Computed values

Sn7C (P-43m)
functional: PET-OMat-S (machine-learned potential)
unit cell volume (8 atoms): 247.0 Å³
volume per atom: 30.87 Å³

hexagonal Zr₅Ge₃ (P6₃/mcm, no. 193)
functional: r2SCAN
unit cell volume (Z = 2): 317.5 Å³

cubic La₂ThSi₃O₁₁ (Pn3̄, no. 201)
functional: r2SCAN
unit cell volume: 731.0 Å³
number of atoms in the cell: 68

La3SbTe2 (Immm)
functional: r²SCAN+rVV10
unit cell volume: 410.0 Å³
number of atoms in the cell: 12

orthorhombic cobalt ditelluride (CoTe₂) (Pnnm, no. 58)
functional: PBEsol
unit cell volume: 125.7 Å³
number of formula units Z: 2

rhombohedral TlLaSTe (R3m, no. 160)
functional: PBEsol
unit cell volume (hexagonal axes, Z = 3): 382.9 Å³
volume per atom: 31.90 Å³

tetragonal Pd₂Be₂Ge (I4/mmm, no. 139)
functional: r2SCAN
unit cell volume (10 atoms): 129.2 Å³

orthorhombic Y₂Mn₃P₂O₂ (Cmcm, no. 63)
functional: r²SCAN+rVV10
unit cell volume (Z = 4): 566.3 Å³

C14H10N4O4 (P-1)
functional: r²SCAN+D3(BJ)-ATM
unit cell volume: 327.2 Å³
number of formula units Z: 1

In3Se (I4/mmm)
functional: PBEsol
unit cell volume (16 atoms): 404.9 Å³

triclinic RuP₃ (P1̄, no. 2)
functional: r2SCAN
unit cell volume (16 atoms): 245.6 Å³

Ti3RhPt2 (P4/mmm)
functional: vdW-DF3-opt1
unit cell volume (6 atoms): 89.46 Å³
volume per atom: 14.91 Å³

tetragonal BeHg₄Se₅ (I4̄, no. 82)
functional: r²SCAN+SOC
unit cell volume: 524.0 Å³
number of formula units Z: 2

monoclinic Hg₁₁Ga₄P₄Cl₁₆ (C2/m, no. 12)
functional: r²SCAN+rVV10
unit cell volume (70 atoms): 2012 Å³

hexagonal NiCu (P6₃/mmc, no. 194)
functional: r2SCAN
unit cell volume: 43.56 Å³
number of atoms in the cell: 4

trigonal Ce₆ZnSi₂S₁₄ (P3, no. 143)
functional: r2SCAN
unit cell volume: 523.5 Å³
number of atoms in the cell: 23
volume per atom: 22.76 Å³